formula	symmetry	functional	result
ScPt2Cd	P4/mmm	rMS-RPBEl	unit cell volume (4 atoms) 69.43 Å³
Cs3WBr8	Cmc21	r²SCAN+U+rVV10	unit cell volume (48 atoms) 1767 Å³
Hg4S3Se	I4/mmm	mBEEF	cell volume 349.2 Å³; number of formula units Z 2
PbFe(BO3)2	R-3	r²SCAN+U	cell volume V (hexagonal axes, 30 atoms) 322.5 Å³
Sc2IrPt3	R-3m	DFT (LDA)	cell volume V (hexagonal axes) 297.4 Å³; number of formula units Z 3
Hf2CuSn	P4/mmm	DFT-PBEsol	cell volume 74.34 Å³; number of atoms in the cell 4
Hf3GaC	Pm-3m	DFT (r2SCAN)	conventional cell volume (Z = 1) 86.90 Å³; volume per atom 17.38 Å³
Zr2TiS3Se3	R3	r²SCAN+D3(BJ)	cell volume (hexagonal axes, 27 atoms) 618.2 Å³
CaCu2O3	Pmmn	DFT-PBEsol	volume of the conventional unit cell (Z = 2) 145.0 Å³
Ag2HgPbS2Te2	C2	DFT (r2SCAN)	unit cell volume (16 atoms) 475.2 Å³
V4SiTe4S4	F-43m	DFT (r2SCAN)	volume of the unit cell (Z = 4) 1225 Å³; volume per atom 23.55 Å³
lithium metasilicate (Li2SiO3)	Cmc21	DFT (r2SCAN)	cell volume V 233.1 Å³; number of atoms in the cell 24; volume per atom 9.712 Å³